Calculated properties

Q: What does PBE+D3(BJ) give for Sn5S3Se7 (space group Cm)?
A: The cell volume V (30 atoms) is 742.2 Å³.

Task: estimate the DFT-PBEsol result for Bi1 H6 Li1 (space group P312, no. 149).
Answer: cell volume (8 atoms) 80.12 Å³ and volume per atom 10.02 Å³

Q: What does r2SCAN+rVV10 give for K2 Nd1 Pm1 S4 (space group P2/m, no. 10)?
A: The conventional cell volume (Z = 1) is 217.8 Å³.

Q: What does DFT-r2SCAN give for Cs4CaF6 (space group R-3c)?
A: The unit cell volume (hexagonal axes, Z = 6) is 1563 Å³ and the volume per atom is 23.68 Å³.

Task: estimate the PET-OMAD-S (machine-learned potential) result for As1 Ga4 N3 (space group Pmm2, no. 25).
Answer: cell volume V 108.5 Å³ and number of formula units Z 1

Q: What does DFT (LDA) give for Mo1 S1 Se1 (space group P6$_3$mc, no. 186)?
A: The cell volume V is 109.3 Å³, the number of atoms in the cell is 6 and the volume per atom is 18.21 Å³.

Q: What does DFT-r2SCAN give for hcp rhodium?
A: The unit cell volume is 27.53 Å³, the number of atoms in the cell is 2 and the volume per atom is 13.77 Å³.

Q: What does SevenNet-l3i5 (machine-learned potential) give for Bi2 O4 Zn1 (space group C2/m, no. 12)?
A: The volume of the conventional unit cell (Z = 2) is 220.0 Å³.

Q: What does DFT-r2SCAN give for MnCoPtGe (space group F-43m)?
A: The volume of the unit cell (16 atoms) is 219.7 Å³.

Q: What does DFT-r2SCAN give for TaB6 (space group P-3m1)?
A: The unit cell volume is 638.3 Å³, the number of formula units Z is 11 and the volume per atom is 8.290 Å³.

Task: estimate the DFT-r2SCAN result for Mg1 Mo1 O4 Sc1 (space group Imma, no. 74).
Answer: volume of the conventional unit cell (28 atoms) 318.7 Å³ and volume per atom 11.38 Å³

Q: What does MACE-MPA-0 (machine-learned potential) give for ordered Ba$_{0.5}$Sr$_{0.5}$ZrO$_3$ (space group Amm2, no. 38)?
A: The volume of the unit cell (20 atoms) is 300.5 Å³ and the volume per atom is 15.03 Å³.

Task: estimate the SevenNet-l3i5 (machine-learned potential) result for Cr6 P1 Sn1 (space group Pm$\bar{3}$, no. 200).
Answer: cell volume (Z = 1) 99.13 Å³

Q: What does DFT-PBEsol give for Cr3 P2 Ru3 (space group Pm, no. 6)?
A: The cell volume is 99.46 Å³ and the number of formula units Z is 1.

Task: estimate the DFT-HSE06 result for Li2 Nb2 O1 Se3 (space group P3m1, no. 156).
Answer: unit-cell volume 125.5 Å³ and number of formula units Z 1

Q: What does HSEsol give for N3 Nb2 Ti2 (space group I4/mmm, no. 139)?
A: The unit cell volume is 153.3 Å³ and the number of atoms in the cell is 14.

Task: estimate the PET-OMAD-S (machine-learned potential) result for ilmenite silver bismuthate.
Answer: conventional cell volume (hexagonal axes, Z = 6) 433.5 Å³

Q: What does DFT-r2SCAN give for Al4 Ir1 Ni8 Pt1 Ti2 (space group P4/mmm, no. 123)?
A: The conventional cell volume (16 atoms) is 193.9 Å³.

Q: What does DFT-PBE give for Fe1 Mn3 (space group P6$_3$/mmc, no. 194)?
A: The volume of the conventional unit cell (Z = 2) is 84.72 Å³ and the volume per atom is 10.59 Å³.

Q: What does DFT-r2SCAN give for ScNb4B6 (space group Cmmm)?
A: The volume of the conventional unit cell is 241.6 Å³ and the number of formula units Z is 2.

Q: What does DFT (LDA) give for 3C-silicon carbide (space group F$\bar{4}$3m, no. 216)?
A: The cell volume (Z = 4) is 80.59 Å³.

Task: estimate the DFT-r2SCAN result for Ag2 Ca2 O5 Si1 (space group C2, no. 5).
Answer: unit-cell volume 2467 Å³ and number of formula units Z 16

Task: estimate the r2SCAN+rVV10 result for Br4 Cl1 Pd1 (space group P$\bar{1}$, no. 2).
Answer: cell volume V 356.4 Å³, number of formula units Z 2 and volume per atom 29.70 Å³

Task: estimate the PET-MAD-S 1.6 (machine-learned potential) result for Hf6 Pt1 Sn1 (space group P3, no. 143).
Answer: unit cell volume 492.9 Å³ and number of atoms in the cell 24